| Compound | Symmetry | Case | Theory | Result |
|---|---|---|---|---|
| LiO3 | Imm2 | +1.2% shear strain between [010] and [100] | MS2 | average DOS within approximately ±0.2 eV of the Fermi level 0.191 states/eV per atom; mean Fermi speed 3.488 10⁵ m/s |
| Na-Mg-In compound Na₂MgIn | F4̄3m, No. 216 | - | r²SCAN | reflectance (λ = 450 nm) 71 %; reflectance (λ = 550 nm) 70 %; reflectance (λ = 633 nm) 71 %; reflectance (λ = 650 nm) 68 % |